{"formula": "orthorhombic Li5(PO4)F2", "sg": "Amm2", "xc": "DFT (r2SCAN)", "electron effective mass [m_e]": 0.71}
{"formula": "monoclinic CaAlSiN3", "sg": "P21", "xc": "DFT (r2SCAN)", "remark": "signs depend on the cell's orientation", "Pockels coefficient (r32) [pm/V]": -0.12, "Pockels coefficient (r63) [pm/V]": 0.10}
{"formula": "trigonal Ba2FeNbO6", "sg": "P-3m1", "xc": "r²SCAN+U", "energy above hull [meV/atom]": 22, "density [g/cm³]": 6.23}
{"formula": "SrRh2Ga3", "sg": "P6/mmm", "xc": "DFT (r2SCAN)", "interband ε2 (0.5 eV)": 60, "interband ε2 (0.75 eV)": 37, "interband ε2 (1 eV)": 29, "interband ε2 (1.25 eV)": 16, "interband ε2 (1.5 eV)": 11, "interband ε2 (2 eV)": 9.1}